{"formula": "CdZn4S4Se", "sg": "R3m", "xc": "Stillinger-Weber (force field)", "unit cell volume (hexagonal axes) [Å³]": 637.4, "number of formula units Z": 3}
{"formula": "HfZr2Se3TeS2", "sg": "Cm", "xc": "rev-vdW-DF2", "unit cell volume (18 atoms) [Å³]": 452.2, "volume per atom [Å³]": 25.12}
{"formula": "neodymium monotelluride", "sg": "Fm-3m", "xc": "PBE", "unit cell volume [Å³]": 257.4, "number of formula units Z": 4}
{"formula": "RhMn3Ag2", "sg": "Amm2", "xc": "PET-OMat-S (machine-learned potential)", "remark": "not the ground state", "unit cell volume (12 atoms) [Å³]": 189.3}
{"formula": "ZnHfO3", "sg": "P21", "xc": "r²SCAN", "unit cell volume (80 atoms) [Å³]": 936.8}
{"formula": "CuTaS3", "sg": "Pnma", "xc": "HSE06", "unit cell volume [Å³]": 404.0, "number of formula units Z": 4, "volume per atom [Å³]": 20.20}
{"formula": "ordered Ti1.5Hf0.5CN", "sg": "Cmmm", "xc": "r²SCAN", "unit cell volume [Å³]": 166.5, "number of atoms in the cell": 16}
{"formula": "CdCuTeF", "sg": "P4/nmm", "xc": "SCAN+rVV10", "unit cell volume [Å³]": 141.9, "number of atoms in the cell": 8, "volume per atom [Å³]": 17.74}
{"formula": "BaGe2F", "sg": "P4/nmm", "xc": "PBEsol", "unit cell volume [Å³]": 174.0, "number of atoms in the cell": 8}
{"formula": "ZnFeO2", "sg": "P4/mmm", "xc": "PET-OMat-S (machine-learned potential)", "unit cell volume [Å³]": 45.07, "number of formula units Z": 1}
{"formula": "BaLaFe2O5", "sg": "P4/mmm", "xc": "SevenNet-0 (machine-learned potential)", "unit cell volume (9 atoms) [Å³]": 127.8}
{"formula": "Zr2PdCu", "sg": "Amm2", "xc": "r²SCAN", "unit cell volume [Å³]": 146.6, "number of formula units Z": 2}